Calculated properties

Sc3Zr2N4 (R-3m) by hybrid DFT (HSE06) -> volume of the unit cell (hexagonal axes, Z = 3) 352.0 Å³, volume per atom 13.04 Å³
HfCu3 (P63/mmc) by DFT (r2SCAN) -> volume of the unit cell (16 atoms) 228.2 Å³, volume per atom 14.26 Å³
In2Au4SbBi (Fmmm, no. 69) by PET-OMat-S (machine-learned potential) -> volume of the unit cell 784.3 Å³, number of formula units Z 4
MgTiCo6C2 (P4/mmm, no. 123) by DFT (r2SCAN) -> volume of the unit cell (Z = 1) 103.5 Å³, volume per atom 10.35 Å³